Computed values

formula  symmetry  system  theory  remark  result
trigonal Ti6CO2  P-31m  -  r²SCAN  -  bulk modulus B 196 GPa
hexagonal intermetallic Mg3Y3Au2Cu  P-62m  -  PET-OMAD-S (machine-learned potential)  -  ΔEf -0.5 eV atom⁻¹
In0.1875Al0.5Ga0.3125As/AlGaP (Al fraction 0.8125) interface, strained to GaAs (001)  -  -  HSE06 + SOC  -  conduction-band offset (Al0.8125Ga0.1875P minus In0.1875Al0.5Ga0.3125As) -0.497 eV; valence-band offset (In0.1875Al0.5Ga0.3125As minus Al0.8125Ga0.1875P) 0.576 eV; calculated Eg(In0.1875Al0.5Ga0.3125As) 1.775 eV; calculated Eg(Al0.8125Ga0.1875P) 1.853 eV
La2Ta2O7F2  C2/m  -  r²SCAN  -  bulk modulus B 132 GPa
tetragonal intermetallic PtTl2  I4/mcm  -  r²SCAN  -  volume-normalized absorption cross section of a small nanosphere in water (400–700 nm) 16 μm²/μm³; volume-normalized absorption cross section of a small nanosphere in water (700–1350 nm) 3.0 μm²/μm³
CaIn2O4  Fd-3m  -  r²SCAN  -  Fröhlich coupling constant αh 4.2; electron polaron coupling constant α 1.3
orthorhombic Pr2NCl3  Ibam  electrons  HSE  -  Seebeck coefficient at 600 K and a carrier concentration of 1e+18 cm⁻³ -699 uV/K; Seebeck coefficient at 600 K and a carrier concentration of 1e+19 cm⁻³ -501 uV/K; Seebeck coefficient at 600 K and a carrier concentration of 1e+20 cm⁻³ -305 uV/K; Seebeck coefficient at 600 K and a carrier concentration of 1e+21 cm⁻³ -124 uV/K
TaRuCo2  P4/mmm  -1.2% uniaxial strain along [100]  BEEF-vdW  without LO-TO splitting  top zone-centre optical mode 238 cm^-1
orthorhombic RbHgTe (rubidium mercury telluride)  Imm2  -  r²SCAN+rVV10  -  CIE L* 60; CIELAB a* 3; b* 1; CIELAB chroma 4
triclinic C13H10IN3O7  P-1  -  r²SCAN+rVV10  -  nearest-neighbour C–I distance 2.10 Å
orthorhombic C10H18AuClCuN4O4  C2221  -  r²SCAN+rVV10  -  absolute value of eQV_zz/h at the chlorine nucleus 0.455 MHz; highest pure quadrupole resonance frequency of chlorine 0.240 MHz
CuInGa4Te8  P-42m  -  r²SCAN+rVV10  -  absolute value of eQV_zz/h at the indium nucleus 16.2 MHz; highest pure quadrupole resonance frequency of indium 2.69 MHz; principal EFG component Vzz at the Ga site -3.67 ×10²¹ V/m²; ηQ(Ga) 0.69; absolute value of eQV_zz/h at the gallium nucleus 15.2 MHz; highest pure quadrupole resonance frequency of gallium 8.16 MHz
Pd2PtSe4  Imma  -  r²SCAN  -  ΔEf -0.4 eV atom⁻¹
Ac2PaPuN6  P21/c  -  r²SCAN  -  calculated minimum direct band gap 0.97 eV; calculated band gap in the presence of spin-orbit coupling 0.50 eV
tetragonal intermetallic Mg12AuIn3  P4/mmm  -  r²SCAN  -  volume-normalized absorption cross section of a small nanosphere in water (400–700 nm) 8.2 μm²/μm³; volume-normalized absorption cross section of a small nanosphere in water (700–1350 nm) 1.7 μm²/μm³
tetragonal intermetallic Y4Co3In16  P4/mmm  -  r²SCAN  -  principal EFG component Vzz at the Y site -1.79 ×10²¹ V/m²; ηQ(Y) 0.83
triclinic NbSeSCl2  P-1  -  r²SCAN+rVV10  -  electron effective mass m* (in-plane) 1.6 m₀; electron DOS effective mass 2.3 m₀; conduction band effective density of states Nc at 300 K 8.7e+19 cm^-3; gap to the next-higher conduction band 0.48 eV; hole effective mass mp* 2.7 m₀; in-plane hole effective mass 4.5 m₀
monoclinic CoP2O6  C2/c  -  r²SCAN+U  -  shear modulus 38.4 GPa; Young's modulus E 97.3 GPa; ν 0.27; calculated density 3.36 g cm⁻³; bulk modulus 67.8 GPa; A^U 0.69
orthorhombic BeGeAsP  I212121  at T = 300 K  r²SCAN  -  cubic force at classical thermal amplitudes (% of harmonic) 15; percentage contribution of four-phonon processes to the scattering of heat-carrying phonons 5; 100 × κC/(κP + κC) 0.00
SnSiO3  P2/c  -  r²SCAN  without LO-TO splitting  top zone-centre optical mode 1149 cm^-1
monoclinic RbSc5Te8 (rubidium scandium telluride)  C2/m  -  r²SCAN+rVV10  -  elastic tensor component C46 5.6 GPa
monoclinic MgSn4ZnO6 (magnesium tin zinc oxide)  Cm  sheet, 1-layer-thick film  HSE06+D3  -  calculated electronic band gap 3.2 eV
Ga2Al2As2O9  Pbam  O vacancy, site 2c at 0 0.5 0, in the growth that favours it most  r²SCAN with HSE06 band edges  -  energy of defect formation with the Fermi level at the gap centre 1.75 eV
trigonal W2Mo2S5Te3  P3m1  -  BEEF-vdW  -  mean atomic volume 22 Å3/atom